V$_2$Pt$_3$S$_5$Se$_5$ in P3m1 | r²SCAN+D3(BJ) | electronic DOS in a window of about ±0.4 eV centered on the Fermi energy 0.374 states/eV per atom | spin polarisation near the Fermi level 70.27 % | maximum atom-resolved spin moment 1.447 μB